PBEsol on HSE06 bands + SOC run on scandium indium nitride (Sc3InN4) in Pm-3m, cubic, under 5 GPa finished: electron mobility at 300 K (mean over directions) = 385.1 cm²/(V s), hole mobility at 300 K (mean over directions) = 246.7 cm²/(V s)
PBEsol on HSE06 bands + SOC run on GeSi3C3Sn in Cm, monoclinic, +0.5% (010) biaxial strain finished: electron mobility at 300 K (mean over directions) = 1946 cm²/(V s), electron mobility at 300 K (in the strained plane, on average) = 2064 cm²/(V s), electron mobility at 300 K (normal to the strained plane) = 1711 cm²/(V s), hole mobility at 300 K (mean over directions) = 566.4 cm²/(V s), hole mobility at 300 K (in the strained plane, on average) = 824.3 cm²/(V s)
PBEsol on HSE06 bands + SOC run on gallium oxide (Ga2O3) in R3m, rhombohedral finished: electron mobility at 300 K (mean over directions) = 213.3 cm²/(V s), electron mobility at 300 K (in the basal plane) = 223.9 cm²/(V s), electron mobility at 300 K (along c) = 192.2 cm²/(V s) [experimental value: Ga2O3 (β): electron mobility = 184 cm²/(V s) (298 K, Hall mobility, highest reported); Ga2O3 (β, C2/m): electron mobility = 184 cm²/(V s), electron mobility = 150 cm²/(V s)]
PBEsol on HSE06 bands + SOC run on Sc3AlN4 in R-3m finished: electron mobility at 300 K (mean over directions) = 716.4 cm²/(V s), electron mobility at 300 K (in the basal plane) = 738.5 cm²/(V s), electron mobility at 300 K (along c) = 672.3 cm²/(V s), electron mobility at 300 K (in the strained plane, on average) = 738.5 cm²/(V s), electron mobility at 300 K (normal to the strained plane) = 672.3 cm²/(V s), hole mobility at 300 K (mean over directions) = 427.4 cm²/(V s)
PBEsol on HSE06 bands + SOC run on Cd2SSe in R3m, rhombohedral, -3% (0001) biaxial strain finished: electron mobility at 300 K (mean over directions) = 582.8 cm²/(V s), electron mobility at 300 K (in the strained plane, on average) = 564.8 cm²/(V s), electron mobility at 300 K (normal to the strained plane) = 618.7 cm²/(V s), hole mobility at 300 K (mean over directions) = 66.51 cm²/(V s), hole mobility at 300 K (in the strained plane, on average) = 89.78 cm²/(V s), hole mobility at 300 K (normal to the strained plane) = 19.99 cm²/(V s)
PBEsol on HSE06 bands + SOC run on zinc-blende GaN in F-43m, -2.4% biaxial strain in the (001) plane finished: electron mobility at 300 K (mean over directions) = 2007 cm²/(V s), electron mobility at 300 K (in the strained plane, on average) = 2017 cm²/(V s), electron mobility at 300 K (normal to the strained plane) = 1987 cm²/(V s), hole mobility at 300 K (mean over directions) = 148.7 cm²/(V s), hole mobility at 300 K (in the strained plane, on average) = 160.8 cm²/(V s), hole mobility at 300 K (normal to the strained plane) = 124.3 cm²/(V s) [experimental value: unstrained GaN (zincblende, F-43m): hole mobility = 350 cm²/(V s) (300 K); unstrained GaN (β, F-43m): electron mobility = 760 cm²/(V s) (300 K, Hall mobility, relatively pure samples)]